DFT (r2SCAN) gives LiDyW2O8 [P2/c] (remark: has imaginary modes; without LO-TO splitting) an ω_max(Γ) of 922 cm^-1.